Simulation summary

r2SCAN+U run on Mn5Ti(PO4)6 in P1 finished: effective density of states for holes at room temperature = 9e+19 cm⁻³, energy separation to the next valence band of the same spin = 0.24 eV, absolute energy difference between the majority- and minority-spin VBMs = 0.15 eV
r2SCAN+rVV10 run on RbGeVTe3 in P21/m, No. 11 finished: effective density of states for holes at room temperature = 8e+19 cm⁻³, energy separation to the next valence band of the same spin = 0.26 eV, absolute energy difference between the majority- and minority-spin VBMs = 0.02 eV